compound & symmetry & system & functional & electronic specific-heat coefficient γ [mJ/(mol K²)] \\
\hline
PbCuO2 & Cmmm & on the lattice of CaCuO2 & PBEsol+DMFT & 4.104 \\